First-principles data

| formula | theory | remark | ΔEf [eV] |
|---|---|---|---|
| fourfold vacancy beside Ti in HfO2 at Δμ(O) = −3.8 eV | HSE06 | Fermi level 2 eV below the conduction edge | 2.44 |